First-principles data

| Compound | Symmetry | Method | Result |
|---|---|---|---|
| Ba3Au | Pnma, orthorhombic | r²SCAN | closest Ba–Au contact distance 3.32 Å |
| TaVGe | P-62m | r²SCAN | closest V–Ge contact distance 2.45 Å; closest Ta–Ge contact distance 2.69 Å |